- cubic ScRu2Sn in #225: r2SCAN cell volume V 259.8 Å³, number of formula units Z 4